SrPd2Sb (Pna21, #33) was studied in r²SCAN, where its mean Bader basin volume (Sr) equals 18.8 Å³, its mean Bader basin volume (Pd) equals 22.6 Å³ and its mean Bader basin volume (Sb) equals 25.3 Å³.
Zr2Pt9Bi (P4/mmm, #123) was studied in r²SCAN, where its mean Bader basin volume (Zr) equals 11.4 Å³, its mean Bader basin volume (Pt) equals 17.9 Å³ and its mean Bader basin volume (Bi) equals 17.4 Å³.